Simulation summary

Q: What does MACE-MPA-0 (machine-learned potential) give for B4P2AsSb (Pmm2)?
A: The unit cell volume is 110.3 Å³ and the number of atoms in the cell is 8.

Task: estimate the DFT-LDA result for Mo₂S₂SeTe (P3m1).
Answer: unit cell volume 113.6 Å³, number of atoms in the cell 6 and volume per atom 18.94 Å³

Task: estimate the r²SCAN result for rhodplumsite (Rh₃Pb₂S₂).
Answer: unit cell volume (hexagonal axes, Z = 3) 399.6 Å³

Q: What does PET-OMAD-S (machine-learned potential) give for rock-salt SnSe?
A: The unit cell volume is 210.3 Å³ and the number of atoms in the cell is 8.

Q: What does DFT-LDA give for InGa₆P₇ (Imm2)?
A: The unit cell volume (Z = 2) is 571.0 Å³.

Task: estimate the r2SCAN+rVV10 result for NaAg₃HfSe₄ (P4̄3m).
Answer: unit cell volume (9 atoms) 245.1 Å³ and volume per atom 27.23 Å³

Task: estimate the PET-OMat-S (machine-learned potential) result for Cd₃MgS₄ (Amm2).
Answer: unit cell volume 405.8 Å³ and number of formula units Z 2

Task: estimate the r²SCAN result for Mg₅Ti (Pmma).
Answer: unit cell volume 255.5 Å³, number of formula units Z 2 and volume per atom 21.29 Å³

Task: estimate the r2SCAN+rVV10 result for InScBrI3 (P1).
Answer: unit cell volume 235.5 Å³ and number of formula units Z 1

Q: What does rVV10 give for ScHBr2 (P63/mmc)?
A: The unit cell volume (8 atoms) is 157.0 Å³.

Q: What does r2SCAN+rVV10 give for Sc2CH2 (P-3m1)?
A: The unit cell volume is 53.54 Å³, the number of atoms in the cell is 5 and the volume per atom is 10.71 Å³.

Q: What does GGA-PBE give for TiMnCuAs (I4₁/amd)?
A: The unit cell volume (Z = 8) is 456.6 Å³.

Task: estimate the GGA-PBEsol result for BaMgAg₂Ta₂O₈ (P3̄).
Answer: unit cell volume 201.1 Å³, number of atoms in the cell 14 and volume per atom 14.36 Å³

Q: What does SCAN give for TaAg (Cmmm)?
A: The unit cell volume (4 atoms) is 68.54 Å³.

Task: estimate the PET-OMat-S (machine-learned potential) result for BaRh2Zn (R3m).
Answer: unit cell volume (hexagonal axes) 285.8 Å³, number of atoms in the cell 12 and volume per atom 23.81 Å³

Task: estimate the DFT-LDA result for GeS₂ (P4₂/nmc).
Answer: unit cell volume (6 atoms) 124.4 Å³

Q: What does r²SCAN give for FeCoGaSi (F4̄3m)?
A: The unit cell volume (16 atoms) is 176.2 Å³ and the volume per atom is 11.01 Å³.

Task: estimate the rev-vdW-DF2 result for TaSe₂ (R3̄m).
Answer: unit cell volume (hexagonal axes, Z = 3) 200.2 Å³

Task: estimate the MACE-MPA-0 (machine-learned potential) result for ScSbO₄ (P4̄m2).
Answer: unit cell volume (Z = 1) 65.96 Å³

Q: What does PBE0 give for Cd6ZnS2Se5 (R3m)?
A: The unit cell volume (hexagonal axes, Z = 3) is 1136 Å³.

Task: estimate the GGA-PBE result for DyMg₃ (Fm3̄m).
Answer: unit cell volume 391.5 Å³, number of atoms in the cell 16 and volume per atom 24.47 Å³

Task: estimate the r2SCAN+U result for Mn₂Mo₃O₈ (R3m).
Answer: unit cell volume (hexagonal axes) 464.9 Å³, number of atoms in the cell 39 and volume per atom 11.92 Å³

Task: estimate the GGA-PBEsol result for TaNbAs₄ (P1).
Answer: unit cell volume 106.1 Å³ and number of formula units Z 1

Q: What does GGA-PBEsol give for KTlS₃ (Cmc2₁)?
A: The unit cell volume (20 atoms) is 508.3 Å³.